formula & symmetry & functional & remark & result \\
\hline
PtFe$_{5}$Mn$_{2}$ & P4mm & WC & another spin order may be lower & total magnetic moment 15.49 μB per formula unit \\
CrMoSr$_{2}$O$_{6}$ & P4/mmm & PBEsol+U & not the ground state & total spin moment 3.73 μB per formula unit \\
In$_{2}$MgS$_{4}$ & P2/m & r2SCAN+rVV10 & - & magnetic moment per formula unit 0.00 μB \\
C14 Co$_{3}$W$_{2}$Si & - & r2SCAN & the magnetic order is undecided & magnetic moment 0.8 μB/formula unit \\